{"compound": "CuPt-ordered Ga2AsP", "space_group": "R3m", "system": "P on Ga's site, site 3a at 0 0 0", "method": "DD-RSH-CAM", "charge-state transition level (+2/+1) referenced to the VBM [eV]": 1.03, "charge-state transition level (+2/+1) under the CBM [eV]": 0.89, "charge-state transition level (+1/0) referenced to the VBM [eV]": 1.08, "charge-state transition level (+1/0) under the CBM [eV]": 0.84, "charge-state transition level (0/-1) referenced to the VBM [eV]": 1.88, "charge-state transition level (0/-1) under the CBM [eV]": 0.04}
{"compound": "B5 Bi3 O12", "space_group": "Pnma", "system": "O vacancy, site 4c at 0.34 0.25 0.15", "method": "r2SCAN+rVV10 with HSE06 band edges", "charge-state transition level (+2/0) referenced to the VBM [eV]": 2.47, "charge-state transition level (+2/0) under the CBM [eV]": 2.23, "charge-state transition level (0/-1) referenced to the VBM [eV]": 3.86, "charge-state transition level (0/-1) under the CBM [eV]": 0.84, "charge-state transition level (-1/-2) referenced to the VBM [eV]": 3.94, "charge-state transition level (-1/-2) under the CBM [eV]": 0.76}
{"compound": "BaSe2 (barium diselenide)", "space_group": "C2/c", "system": "Se vacancy", "method": "DD-RSH-CAM", "charge-state transition level (0/-2) referenced to the VBM [eV]": 1.65, "charge-state transition level (0/-2) under the CBM [eV]": 0.34}
{"compound": "monoclinic HfO2", "space_group": "P21/c", "system": "Zr on Hf's site next to interstitial H", "method": "r2SCAN", "charge-state transition level (+1/-1) referenced to the VBM [eV]": 3.21}
{"compound": "ZnWO4", "space_group": "P2/c", "system": "W vacancy", "method": "HSE06", "charge-state transition level (+2/+1) referenced to the VBM [eV]": 1.26, "charge-state transition level (+2/+1) under the CBM [eV]": 3.12, "charge-state transition level (-1/-2) referenced to the VBM [eV]": 2.34, "charge-state transition level (-1/-2) under the CBM [eV]": 2.05, "charge-state transition level (-2/-3) referenced to the VBM [eV]": 3.43, "charge-state transition level (-2/-3) under the CBM [eV]": 0.95}
{"compound": "rock-salt strontium monosulfide", "space_group": "Fm-3m", "system": "Li in an interstitial position", "method": "r2SCAN+rVV10 with HSE06 band edges", "charge-state transition level (+1/0) referenced to the VBM [eV]": 3.39, "charge-state transition level (+1/0) under the CBM [eV]": 0.05}
{"compound": "c-boron nitride", "system": "vacancy–Mg complex (V(B)–Mg(B))", "method": "PBE0", "remark": "Mg_B–v_B(+1) can rearrange into a lower defect; the host may rearrange around Mg_B–v_B(+1); Mg_B–v_B(0) can rearrange into a lower defect; Mg_B–v_B can rearrange into a lower defect", "charge-state transition level (+1/0) referenced to the VBM [eV]": 0.49}
{"compound": "MgGa4O7", "space_group": "C2/c", "system": "Li on Mg's site", "method": "r2SCAN with HSE06 band edges", "remark": "further charges may be stable", "charge-state transition level (0/-1) referenced to the VBM [eV]": 1.64, "charge-state transition level (0/-1) under the CBM [eV]": 2.86}
{"compound": "polar orthorhombic zirconium(IV) oxide", "system": "O self-interstitial", "method": "HSE06", "charge-state transition level (0/-2) referenced to the VBM [eV]": 2.29, "charge-state transition level (0/-2) under the CBM [eV]": 3.22}
{"compound": "non-crystalline O60Sc40", "system": "C substituting for O, mean over sites", "method": "HSE06", "remark": "this method failed its lab check; a learned potential made the glass", "charge-state transition level (+1/-2) referenced to the VBM [eV]": 3.37, "charge-state transition level (+1/-2) under the CBM [eV]": 2.12}
{"compound": "ferroelectric lithium metaniobate", "space_group": "R3c", "system": "Li vacancy", "method": "HSE06", "charge-state transition level (+3/+2) referenced to the VBM [eV]": 0.67, "charge-state transition level (+3/+2) under the CBM [eV]": 4.45}
{"compound": "SrMg2S3", "space_group": "P-3m1", "system": "interstitial S", "method": "HSE06", "charge-state transition level (+2/+1) referenced to the VBM [eV]": 0.13, "charge-state transition level (+2/+1) under the CBM [eV]": 3.41, "charge-state transition level (+1/0) referenced to the VBM [eV]": 0.35, "charge-state transition level (+1/0) under the CBM [eV]": 3.19}
{"compound": "double perovskite Sr2ZnMoO6", "space_group": "I4/m", "system": "Li substituting for Sr", "method": "r2SCAN with HSE06 band edges", "remark": "further charges may be stable", "charge-state transition level (+1/-1) referenced to the VBM [eV]": 0.96, "charge-state transition level (+1/-1) under the CBM [eV]": 2.68}